1. fergusonite LaNbO4 in C2/c, Re substituting for Nb, 1 in 4: r2SCAN meta-GGA theoretical gap between filled and empty levels 1.178 eV